At the r2SCAN+rVV10 level, RhHfTe4 (P2/m) shows an interband ε_2 averaged over 800–2500 nm of 11.

At the DFT (r2SCAN) level, ScFeRh₄Al₂ (P4/mmm) shows a shear modulus of 100 GPa, a tensile modulus of 257 GPa, a Poisson's ratio ν of 0.28, a ρ_calc of 8.39 g/cm3, an inverse volume compressibility of 196 GPa and a universal elastic anisotropy (A_U) of 0.02.

At the r2SCAN+rVV10 shifted to the HSE06 gap level, zinc-blende MgTe shows a long-wavelength index of refraction of 2.27, an electronic dielectric constant of 5.16, a n at 589 nm of 2.41, a constringence of 13, an energy at which direct absorption first reaches 1 per micrometre of 3.36 eV and a calculated excess of the optical onset over the energy gap of 0.03 eV.

According to r2SCAN+rVV10, hexagonal BaCl₂ (calculated at 300 K) has a Λ_median of heat-carrying phonons of 9.9 nm, a median group velocity of heat-carrying phonons of 2.0 km s⁻¹ and a median relaxation time of heat-carrying phonons of 4.8 ps.

According to DFT (r2SCAN), Sc3CoIn3Sn2 (P-62m) has a Sc-site V_zz of -0.78 ×10²¹ V/m², a η_Q(Sc) of 0.10, a magnitude of the Sc quadrupole coupling constant of 4.15 MHz, a highest Sc NQR frequency of 0.889 MHz, a Co-site V_zz of 4.09 ×10²¹ V/m² and a η_Q(Co) of 0.00.

At the PBEsol+DMFT level, HfCrPt₄ (Pmmm) (remark: not the ground state) shows a largest persistent d-electron local moment in the paramagnet of 3.070 μ_B and a maximum equal-time d-shell moment of 3.435 μ_B.

According to HSE06 + spin-orbit coupling, In₀.₃₁₂₅Al₀.₆₈₇₅As₀.₇₅Sb₀.₂₅/InₓGa₁₋ₓAs (x = 0.75) (substrate: InP(001)) has a conduction band lineup (In₀.₇₅Ga₀.₂₅As measured from In₀.₃₁₂₅Al₀.₆₈₇₅As₀.₇₅Sb₀.₂₅) of -0.947 eV, a valence band lineup (In₀.₃₁₂₅Al₀.₆₈₇₅As₀.₇₅Sb₀.₂₅ measured from In₀.₇₅Ga₀.₂₅As) of -0.063 eV, a calculated energy gap of In₀.₃₁₂₅Al₀.₆₈₇₅As₀.₇₅Sb₀.₂₅ of 1.458 eV and a calculated energy gap of In₀.₇₅Ga₀.₂₅As of 0.448 eV.

At the DFT-PBEsol level, the (101) Hf₄NiSi surface (P4/mcc) (6.0 Å thick film) shows an average DOS within approximately ±0.2 eV of the Fermi level of 1.082 states/eV per atom.

At the DFT (r2SCAN) level, Mg₁₄AlCr₃O₆(CO₃)₁₄ (R3) (remark: the magnetic order is undecided) shows a largest atom-resolved magnetic moment of 2.27 μ_B, a magnetization of 0.05 T and an energy gain of the FM state over the most stable alternative spin configuration of -226 meV per magnetic atom.

According to DFT (r2SCAN), LaCoBN (P4/nmm) has a L* value of 73, a CIELAB red-green coordinate a* of -3, a b* (CIELAB color) of 6 and a C* (CIELAB color) of 7.

At the r2SCAN+rVV10 level, C₁₆H₁₄N₃O₄Re (P2₁) shows a calculated lowest direct energy gap with spin–orbit effects of 1.54 eV.

According to hybrid DFT (HSE06), C on O's site next to S on O's site in alpha-quartz SiO2 (P3221) (remark: C_O–S_O(-2) has rearranged away from the named sites; shallow levels aren't counted) has a lower limit of the stable charge-state range of -2 e.

According to hybrid DFT (HSE06), ZnI2 (P1) has a calculated minimum direct energy gap of 3.45 eV and a calculated band gap with SOC of 3.13 eV. In experiments on ZnI2 (I41/acd), the band gap is 4.75 eV.

At the r2SCAN+U level, Fr₂TlFeO₄ (I4̄) shows an electron band mass of 0.55 m0.

At the DFT (r2SCAN) level, Ti₃Cu₂Au (P4mm) shows a N_3d(E_F) of Ti in states/(eV·Ti atom) of 0.96, a N_3d(E_F) of Cu in states/(eV·Cu atom) of 0.11 and a N_5d(E_F) of Au in states/(eV·Au atom) of 0.071.

At the DFT (r2SCAN) level, Ti₅Ir₄In (P4/mmm) shows a volume dependence of the magnetic moment, ∂ln m/∂ln V of 3.89 and an inverse volume compressibility of 181 GPa.

According to r2SCAN+U, Rb₃CrF₇ (P4/mbm) has a net magnetic moment μ of 0.00 Bohr magnetons per atom.

According to MACE-MPA-0 (machine-learned potential), GdHgAsO (P4/nmm) (remark: without LO-TO splitting) has a highest Γ-point phonon frequency of 381 cm⁻¹.

At the DFT (r2SCAN) level, Ba3PdCu (P21/m) shows a worst-axis resistivity scaling figure of merit ρ_0 × λ of 48.2 ×10⁻¹⁶ Ω m².

According to DFT (r2SCAN), Hf₆MnVN₂ (Amm2) has a net magnetic moment μ of 0.57 Bohr magnetons per atom.

At the DFT (r2SCAN) level, KNaS₂O₇ (P1̄) shows a frequency ω of the strongest infrared-active mode of 1248 cm⁻¹, an intensity of the strongest infrared line of 892 km/mol, a sum of IR intensities of 4794 km/mol and a maximum polar-mode LO frequency ω_LO of 1354 cm⁻¹.

At the DFT (r2SCAN) level, NaFeAs (P4/nmm) (calculated at 300 K) shows a median group velocity of heat-carrying phonons along the direction of lowest thermal conductivity of 1.6 km s⁻¹ and a median relaxation time τ of the heat carriers in the most thermally resistive direction of 14 ps.

According to DFT-PBEsol, GaAlB₂N₄ (Pm) has a directionally averaged hole effective mass (harmonic mean) of 0.756 m0, a VRH shear modulus G of 173.2 GPa, an E_VRH of 426.7 GPa, a Poisson's ratio from the Hill-averaged bulk and shear moduli of 0.231 and an empirical Vickers hardness estimate of 26.16 GPa.

At the DFT (r2SCAN) level, Cs₆Cr₂O₇ (P2₁/c) shows a mean combined spin moment of each Cr atom and the polarization it induces of 1.92 μ_B.

At the r2SCAN+rVV10 level, In₁₆As₇Se₇₇ glass (remark: a learned potential made the glass; this method failed its lab check; its conductivities tend to be low) shows an AF thermal conductivity at 300 K of 0.153 W/mK and a coefficient of thermal diffusivity at 300 K of 0.110 mm²/s.

According to DFT (r2SCAN), Rb₂La₂PuO₆ (C2/m) has a volume of 20.9 Å³/atom.

According to r2SCAN+rVV10, W2Ge (P-3m1) has an average DOS within approximately ±0.2 eV of the Fermi level of 0.499 states/eV per atom and a mean Fermi velocity ⟨v_F⟩ of 6.293 10⁵ m/s.

At the r2SCAN+rVV10 level, Ba₂Rh₂Zn (R3̄m) shows an E_coh of 3.85 eV per atom and a ρ_calc of 5.60 g/cm3.

According to r2SCAN+rVV10, BiSb₃Te₆ (Cm) (calculated at 300 K) has an upper cut-off frequency enclosing 50% of the integrated spectral thermal conductivity κ(ω) for 100 nm grains of 30 cm⁻¹ and an upper cut-off frequency enclosing 90% of the integrated spectral thermal conductivity κ(ω) for 100 nm grains of 97 cm⁻¹.

At the DFT (r2SCAN) level, Cu2MgO4 (P3m1) shows a calculated E_g of 0.00 eV.

At the DFT (r2SCAN) level, Zn₁₃Al₁₆ (I4̄3m) shows a mean net atomic charge of Zn from Bader analysis of -0.46 e and a mean net atomic charge of Al from Bader analysis of 0.37 e.

According to r2SCAN+rVV10, Si₀.₆₁La₀.₃₄Al₀.₀₅O₁.₃₃₅N₀.₃₁₃ glass (remark: a learned potential made the glass; this method failed its lab check; its conductivities tend to be low) has a k_AF (T = 100 K) of 0.348 W/mK, a k_AF (T = 150 K) of 0.473 W/mK, a k_AF (T = 200 K) of 0.564 W/mK, a k_AF (T = 250 K) of 0.630 W/mK, a k_AF (T = 400 K) of 0.746 W/mK and a k_AF (T = 500 K) of 0.787 W/mK.